Q: What does SG4 give for RbAg3Se2 (P-3m1)?
A: The mean electron mass is 0.35 electron masses.